Simulation summary

According to DFT-r2SCAN, a pair made of a lithium dopant on a magnesium site and a magnesium monovacancy in rock-salt magnesia has a complex binding energy (positive = bound) for Li_Mg^- + V_Mg^0 → (Li_Mg–V_Mg)^- of 0.02 eV, a complex binding energy (positive = bound) for Li_Mg^- + V_Mg^- → (Li_Mg–V_Mg)^2- of -0.40 eV and a complex binding energy (positive = bound) for Li_Mg^- + V_Mg^2- → (Li_Mg–V_Mg)^3- of -0.94 eV.

According to DFT-r2SCAN, Sc on Hf's site next to Sr on Hf's site in monoclinic HfO2 [P21/c] has a complex binding energy (positive = bound) for Sc_Hf^- + Sr_Hf^2- → (Sc_Hf–Sr_Hf)^3- of -0.32 eV.

According to DFT-HSE06, a pair made of a nitrogen dopant on an oxygen site and a nitrogen dopant on an oxygen site in α-quartz silicon dioxide [P3_221, trigonal] has a complex binding energy (positive = bound) for N_O^0 + N_O^+ → (N_O–N_O)^+ of 2.25 eV, a complex binding energy (positive = bound) for N_O^- + N_O^0 → (N_O–N_O)^- of 0.29 eV and a complex binding energy (positive = bound) for N_O^- + N_O^- → (N_O–N_O)^2- of -0.84 eV.

At the DFT-r2SCAN level, a pair made of a tungsten dopant on a molybdenum site and hydrogen in an interstitial position in molybdenite (molybdenum disulphide) [P6_3/mmc, hexagonal] shows a complex binding energy (positive = bound) for W_Mo^0 + H_i^+ → (W_Mo–H_i)^+ of -0.04 eV, a complex binding energy (positive = bound) for W_Mo^0 + H_i^0 → (W_Mo–H_i)^0 of -0.03 eV and a complex binding energy (positive = bound) for W_Mo^0 + H_i^- → (W_Mo–H_i)^- of -0.04 eV.

According to DFT-HSE06, a pair made of an aluminum dopant on a zinc site and a fluorine dopant on an oxygen site in IGZO [P2/m, monoclinic] (ordered alloy phase) has a complex binding energy (positive = bound) for Fermi level at the valence band maximum of -0.42 eV, a complex binding energy (positive = bound) for Fermi level in the middle of the gap of -0.42 eV, a complex binding energy (positive = bound) for Fermi level at the conduction band minimum of -0.42 eV and a complex binding energy (positive = bound) for neutral defects of -0.42 eV.

According to DFT-HSE06, a pair made of a gallium dopant on a silicon site and a silicon monovacancy in 4H-silicon carbide (remark: Ga_Si–v_Si(0) can rearrange into a lower defect; Ga_Si–v_Si can rearrange into a lower defect; v_Si can rearrange into a lower defect) has a complex binding energy (positive = bound) for Ga_Si^0 + V_Si^0 → (Ga_Si–V_Si)^0 of 0.36 eV.

According to DFT-HSE06, Mg on Al's site next to a vacancy of Al in theta-Al2O3 [C2/m] (remark: Mg_Al–v_Al can rearrange into a lower defect) has a complex binding energy (positive = bound) for Mg_Al^- + V_Al^0 → (Mg_Al–V_Al)^- of -0.03 eV and a complex binding energy (positive = bound) for Mg_Al^- + V_Al^- → (Mg_Al–V_Al)^2- of -0.26 eV.

According to PBE0, Zn on Ga's site next to interstitial Li in beta-Ga2O3 [C2/m] has a complex binding energy (positive = bound) for Zn_Ga^+ + Li_i^+ → (Zn_Ga–Li_i)^2+ of 0.00 eV, a complex binding energy (positive = bound) for Zn_Ga^0 + Li_i^+ → (Zn_Ga–Li_i)^+ of 0.28 eV and a complex binding energy (positive = bound) for Zn_Ga^- + Li_i^+ → (Zn_Ga–Li_i)^0 of 0.75 eV.

At the DFT-HSE06 level, a pair made of an arsenic dopant on a tellurium site and an indium dopant on a cadmium site in zinc-blende cadmium telluride shows a complex binding energy (positive = bound) for Fermi level in the middle of the gap of 0.62 eV, a complex binding energy (positive = bound) for Fermi level at the conduction band minimum of 0.62 eV and a complex binding energy (positive = bound) for neutral defects of 1.97 eV.

At the DFT-HSE06 level, B on Ga's site next to In on Ga's site in wurtzite GaN [P63mc] shows a complex binding energy (positive = bound) for B_Ga^+ + In_Ga^0 → (B_Ga–In_Ga)^+ of 0.23 eV and a complex binding energy (positive = bound) for B_Ga^0 + In_Ga^0 → (B_Ga–In_Ga)^0 of 0.15 eV.

At the DFT-r2SCAN level, a pair made of a silicon dopant on a germanium site and a silicon dopant on a germanium site in α-quartz germania [P3_121, trigonal] shows a complex binding energy (positive = bound) for Si_Ge^0 + Si_Ge^0 → (Si_Ge–Si_Ge)^0 of 0.01 eV.

According to DFT-HSE06, a pair made of a zirconium dopant on an aluminum site and a zirconium dopant on an aluminum site in wurtzite aluminum nitride has a complex binding energy (positive = bound) for Fermi level at the valence band maximum of -0.55 eV, a complex binding energy (positive = bound) for Fermi level in the middle of the gap of -0.55 eV, a complex binding energy (positive = bound) for Fermi level at the conduction band minimum of 1.34 eV and a complex binding energy (positive = bound) for neutral defects of 1.12 eV.

At the DFT-HSE06 level, an oxygen divacancy in hexagonal lanthana (remark: v_O–v_O(+4) may not be converged) shows a complex binding energy (positive = bound) for V_O^2+ + V_O^2+ → (V_O–V_O)^4+ of -0.80 eV.

At the DFT-HSE06 level, P on Si's site next to interstitial Si in diamond cubic Si [Fd-3m] (remark: P_Si–Si_i(0) has rearranged away from the named sites) shows a complex binding energy (positive = bound) for Fermi level in the middle of the gap of 0.59 eV and a complex binding energy (positive = bound) for neutral defects of 1.33 eV.

At the DFT-r2SCAN level, a pair made of a magnesium dopant on a copper site and a zinc dopant on a copper site in cuprite (copper(I) oxide) shows a complex binding energy (positive = bound) for Mg_Cu^+ + Zn_Cu^+ → (Mg_Cu–Zn_Cu)^2+ of -0.24 eV.

At the DFT-HSE06 level, a pair made of a hafnium dopant on a silicon site and a silicon monovacancy in β-silicon nitride [P6_3/m, hexagonal] (remark: the host may rearrange around Hf_Si–v_Si(-1); Hf_Si–v_Si can rearrange into a lower defect; v_Si can rearrange into a lower defect) shows a complex binding energy (positive = bound) for Hf_Si^0 + V_Si^- → (Hf_Si–V_Si)^- of 1.54 eV.

According to DFT-HSE06, a pair made of an indium dopant on a zinc site and an indium dopant on a zinc site in B4 zinc(II) oxide has a complex binding energy (positive = bound) for Fermi level at the valence band maximum of -0.50 eV, a complex binding energy (positive = bound) for Fermi level in the middle of the gap of -0.50 eV, a complex binding energy (positive = bound) for Fermi level at the conduction band minimum of -0.50 eV and a complex binding energy (positive = bound) for neutral defects of -0.50 eV.

At the PBE0 level, Si on In's site next to Si on In's site in bixbyite In2O3 [Ia-3] shows a complex binding energy (positive = bound) for Si_In^+ + Si_In^+ → (Si_In–Si_In)^2+ of 0.54 eV.

At the DFT-HSE06 level, a pair made of an aluminum dopant on a zirconium site and a calcium dopant on a zirconium site in m-zirconium dioxide (remark: the host may rearrange around Al_Zr–Ca_Zr(0); the host may rearrange around Ca_Zr(0)) shows a complex binding energy (positive = bound) for neutral defects of 1.26 eV.

According to DFT-HSE06, a pair made of an indium dopant on a tin site and a niobium dopant on a tin site in rutile stannic oxide has a complex binding energy (positive = bound) for In_Sn^0 + Nb_Sn^+ → (In_Sn–Nb_Sn)^+ of 0.39 eV and a complex binding energy (positive = bound) for In_Sn^- + Nb_Sn^+ → (In_Sn–Nb_Sn)^0 of 0.70 eV.

At the DFT-HSE06 level, B on Ge's site next to a vacancy of Ge in diamond-cubic Ge [Fd-3m] shows a complex binding energy (positive = bound) for Fermi level at the valence band maximum of 0.12 eV, a complex binding energy (positive = bound) for Fermi level in the middle of the gap of -0.29 eV, a complex binding energy (positive = bound) for Fermi level at the conduction band minimum of -0.77 eV and a complex binding energy (positive = bound) for neutral defects of 0.12 eV.

According to DFT-HSE06, a pair made of a gallium dopant on a hafnium site and a scandium dopant on a hafnium site in ordered Hf0.5Zr0.5O2 [Pc, monoclinic] (ordered alloy phase) (remark: the host may rearrange around Ga_Hf–Sc_Hf(+1); a lower state of Ga_Hf–Sc_Hf(+1) may be missing; the host may rearrange around Ga_Hf(+1)) has a complex binding energy (positive = bound) for Ga_Hf^+ + Sc_Hf^0 → (Ga_Hf–Sc_Hf)^+ of 1.06 eV.

At the DFT-r2SCAN level, a pair made of a carbon dopant on a nitrogen site and hydrogen in an interstitial position in zinc-blende boron nitride shows a complex binding energy (positive = bound) for C_N^- + H_i^+ → (C_N–H_i)^0 of 2.24 eV and a complex binding energy (positive = bound) for C_N^- + H_i^- → (C_N–H_i)^2- of -0.59 eV.

According to DFT-HSE06, a pair made of a tellurium dopant on a phosphorus site and hydrogen in an interstitial position in 3C-gallium(III) phosphide (remark: Te_P–H_i(+2) is lower with its parts further apart) has a complex binding energy (positive = bound) for Fermi level at the valence band maximum of -0.47 eV.